First-principles data

According to DFT (r2SCAN), Au5 Sb1 (P4/mmm, #123) has a colour CIELAB (L*) of 86, a colour CIELAB (a*) of 1, a colour CIELAB (b*) of 5 and a colour CIELAB (C*) of 5.
According to DFT (r2SCAN), Ca2TiPt3Ge4 (P-4m2) has a colour CIELAB (L*) of 80, a colour CIELAB (a*) of -3, a colour CIELAB (b*) of 9 and a colour CIELAB (C*) of 10.
According to DFT (r2SCAN), Ga2 Ru3 Zr2 (C2/m, #12) has a colour CIELAB (L*) of 76, a colour CIELAB (a*) of 1, a colour CIELAB (b*) of -1 and a colour CIELAB (C*) of 2.
According to DFT (r2SCAN), Mg2Zn2Sn (Cmmm) has a colour CIELAB (L*) of 90, a colour CIELAB (a*) of -2, a colour CIELAB (b*) of 0.00 and a colour CIELAB (C*) of 2.
According to DFT (r2SCAN), Au1 Mg3 Sc4 (P4/mmm, #123) has a colour CIELAB (L*) of 78, a colour CIELAB (a*) of 0.00, a colour CIELAB (b*) of 1 and a colour CIELAB (C*) of 1.
According to DFT (r2SCAN), Al1 Ca1 In1 (Pnma, #62) has a colour CIELAB (L*) of 82, a colour CIELAB (a*) of -2, a colour CIELAB (b*) of -2 and a colour CIELAB (C*) of 3.
According to DFT (r2SCAN), Co1 Ga5 Zr1 (P4/mmm, #123) has a colour CIELAB (L*) of 74, a colour CIELAB (a*) of 3, a colour CIELAB (b*) of -5 and a colour CIELAB (C*) of 6.
At the DFT (r2SCAN) level, Fe1 Hf2 Pd1 (P4/mmm, #123) shows a colour CIELAB (L*) of 74, a colour CIELAB (a*) of 1, a colour CIELAB (b*) of -1 and a colour CIELAB (C*) of 1.
At the DFT (r2SCAN) level, La1 Pd4 Rh1 (Cmmm, #65) shows a colour CIELAB (L*) of 81, a colour CIELAB (a*) of 1, a colour CIELAB (b*) of 1 and a colour CIELAB (C*) of 1.
According to DFT (r2SCAN), Sb4 Zr5 (P6$_3$/mcm, #193) has a colour CIELAB (L*) of 73, a colour CIELAB (a*) of 5, a colour CIELAB (b*) of 5 and a colour CIELAB (C*) of 7.
According to DFT (r2SCAN), MnZnGa2 (P4/mmm) has a colour CIELAB (L*) of 83, a colour CIELAB (a*) of 2, a colour CIELAB (b*) of 0.00 and a colour CIELAB (C*) of 2.
At the DFT (r2SCAN) level, Ga1 Mo5 Ta6 (Immm, #71) shows a colour CIELAB (L*) of 80, a colour CIELAB (a*) of 1, a colour CIELAB (b*) of 3 and a colour CIELAB (C*) of 3.
At the DFT (r2SCAN) level, Ca1 La4 Sn15 (P4/mmm, #123) shows a colour CIELAB (L*) of 88, a colour CIELAB (a*) of 0.00, a colour CIELAB (b*) of 3 and a colour CIELAB (C*) of 3.
According to r²SCAN+rVV10, Au1 Bi1 Te1 (P3m1, #156) has a colour CIELAB (L*) of 92, a colour CIELAB (a*) of 0.00, a colour CIELAB (b*) of 1 and a colour CIELAB (C*) of 1.
At the DFT (r2SCAN) level, As1 O6 Pt1 Sr1 (P312, #149) shows a colour CIELAB (L*) of 38, a colour CIELAB (a*) of 2, a colour CIELAB (b*) of -7 and a colour CIELAB (C*) of 8.
At the DFT (r2SCAN) level, B2 Cr1 V1 (Amm2, #38) shows a colour CIELAB (L*) of 77, a colour CIELAB (a*) of 3, a colour CIELAB (b*) of 6 and a colour CIELAB (C*) of 7.
According to DFT (r2SCAN), Al1 Hf2 (I4/mcm, #140) has a colour CIELAB (L*) of 75, a colour CIELAB (a*) of -5, a colour CIELAB (b*) of -1 and a colour CIELAB (C*) of 5.
According to r²SCAN+rVV10, Au1 Ba1 Bi1 Pt1 Sb1 (P2$_1$/m, #11) has a colour CIELAB (L*) of 72, a colour CIELAB (a*) of 4, a colour CIELAB (b*) of -1 and a colour CIELAB (C*) of 5.
At the DFT (r2SCAN) level, Ac1 Os1 Ru1 Si2 (I-4m2, #119) shows a colour CIELAB (L*) of 71, a colour CIELAB (a*) of -3, a colour CIELAB (b*) of 3 and a colour CIELAB (C*) of 4.
According to DFT (r2SCAN), Ca2 Zn1 (I4/mmm, #139) has a colour CIELAB (L*) of 89, a colour CIELAB (a*) of -4, a colour CIELAB (b*) of 19 and a colour CIELAB (C*) of 20.
At the DFT (r2SCAN) level, Ba2 Ga3 Sn1 (Pmm2, #25) shows a colour CIELAB (L*) of 70, a colour CIELAB (a*) of 10, a colour CIELAB (b*) of -1 and a colour CIELAB (C*) of 10.
According to DFT (r2SCAN), Ga6 Sc1 Zr1 (P4/mmm, #123) has a colour CIELAB (L*) of 83, a colour CIELAB (a*) of -1, a colour CIELAB (b*) of -2 and a colour CIELAB (C*) of 2.
At the DFT (r2SCAN) level, Dy6 Ni2 Sn1 (Immm, #71) shows a colour CIELAB (L*) of 77, a colour CIELAB (a*) of 3, a colour CIELAB (b*) of 2 and a colour CIELAB (C*) of 3.
At the DFT (r2SCAN) level, Au7 Ba2 Ga2 (C2/m, #12) shows a colour CIELAB (L*) of 77, a colour CIELAB (a*) of 2, a colour CIELAB (b*) of 3 and a colour CIELAB (C*) of 4.